Simulation summary

With r²SCAN+rVV10 with HSE06 band edges, we obtain for a vacancy on the Mg sublattice in SnMgSb$_{2}$ [I$\bar{4}$2d] (in the growth limit that most favours this defect) a formation energy with Fermi level in mid gap of 1.32 eV.